DFT results

- La4Rh4O11 in Pm: DFT (r2SCAN) total magnetic moment 0.00 μB per formula unit
- monoclinic Al₃Si₃₃BC₃₆ in No. 8: DFT (r2SCAN) total magnetic moment 0.00 μB per formula unit
- tetragonal TiNiPd₆ in No. 123: DFT (r2SCAN) total magnetic moment 0.00 μB per formula unit
- rhombohedral YGa₂Ge₂ in No. 166: DFT (r2SCAN) total magnetic moment 0.00 μB per formula unit